Calculated properties

According to r2SCAN, Hf4C2TeSe (P-6m2) has a ρλ product along the least favorable axis of 53.7 ×10⁻¹⁶ Ω m².

According to r2SCAN, RbAu5(11-21) surface (P6/mmm) (RbAu4 termination above Au) has a work function φ of 3.9 eV.